Calculated properties

With DFT-PBEsol, we obtain for HfCrN2 (P3m1) (remark: not the ground state) a unit cell volume of 48.82 Å³ and a number of formula units Z of 1. Calculations on rock-salt TlI with DFT-PBE yield a unit cell volume of 361.3 Å³ and a number of formula units Z of 4. Calculations on AgCuCdSiS4 (I-4) with MACE-MPA-0 (machine-learned potential) yield a unit cell volume of 338.9 Å³ and a number of formula units Z of 2. Calculations on Mo3VS7Te (Pm) with r2SCAN+D3(BJ) yield a unit cell volume of 222.3 Å³, a number of formula units Z of 1 and a volume per atom of 18.52 Å³. Calculations on AuAlSeTe (I2_12_12_1) with DFT-r2SCAN yield a unit cell volume (16 atoms) of 436.9 Å³. With DFT-PBEsol, we obtain for BaAl2ZrO6 (P-3m1) a unit cell volume of 127.5 Å³ and a number of formula units Z of 1. Calculations on CsKClI (R3m) with DFT (LDA) yield a unit cell volume (hexagonal axes) of 453.5 Å³, a number of formula units Z of 3 and a volume per atom of 37.79 Å³. Calculations on CdBiS2Br (C2/m) with DFT-PBEsol yield a unit cell volume (20 atoms) of 485.4 Å³ and a volume per atom of 24.27 Å³. Calculations on GeSi11 (Cm) with Tersoff (force field) yield a unit cell volume (Z = 2) of 485.6 Å³. Calculations on BiRuFe2O6 (R3) with DFT-PBEsol (remark: not the ground state; doubtful: the run may have ended in a false, metastable or unconverged electronic or spin state) yield a unit cell volume (hexagonal axes) of 332.5 Å³, a number of formula units Z of 3 and a volume per atom of 11.08 Å³. With rMS-RPBEl, we obtain for Ca2HfMoO6 (Fm-3m) a unit cell volume of 523.7 Å³ and a number of formula units Z of 4. With r2SCAN+rVV10, we obtain for KLaHg2Cl8 (P-1) a unit cell volume (12 atoms) of 358.2 Å³. With r2SCAN+rVV10, we obtain for SnSi2O5 (C2) a unit cell volume (Z = 20) of 2176 Å³. Calculations on Co2NiSi (F-43m) with DFT-r2SCAN yield a unit cell volume of 172.3 Å³ and a number of formula units Z of 4. With DFT-r2SCAN, we obtain for LiInS2 (Pna21) a unit cell volume (16 atoms) of 366.4 Å³ and a volume per atom of 22.90 Å³. Calculations on CsNaGeF6 (P63mc) with r2SCANh yield a unit cell volume of 316.4 Å³ and a number of formula units Z of 2.